Calculated properties

1. Mo2NbPt (P4/mmm, #123): PET-MAD-S 1.6 (machine-learned potential) unit cell volume 64.17 Å³, number of atoms in the cell 4
2. CeGeTi (P4/nmm, #129): DFT (r2SCAN) unit cell volume (6 atoms) 136.4 Å³, volume per atom 22.73 Å³
3. Ba2PbTi3O9 (P-3m1): r2SCAN+rVV10 unit cell volume (15 atoms) 186.7 Å³
4. orthorhombic PdSe2 (Pbca): optB88-vdW unit cell volume 251.3 Å³, number of atoms in the cell 12
5. L12 Rh3Ti: PET-OMat-S (machine-learned potential) unit cell volume 56.92 Å³, number of formula units Z 1, volume per atom 14.23 Å³
6. C2TiV (R-3m, #166): DFT (r2SCAN) unit cell volume (hexagonal axes, Z = 3) 113.6 Å³, volume per atom 9.470 Å³
7. FeGa2NiPt4 (P4/mmm, #123): DFT (r2SCAN) unit cell volume 113.0 Å³, number of atoms in the cell 8, volume per atom 14.12 Å³
8. MgMnC2O6 (R-3): PET-OMat-S (machine-learned potential) unit cell volume (hexagonal axes, 30 atoms) 305.8 Å³, volume per atom 10.19 Å³